DFT results

- monoclinic Cs$_2$K$_2$Cd$_4$AsP$_3$ (Cm), at 0.5 GPa: DFT-r2SCAN volume per atom 30.2 Å3/atom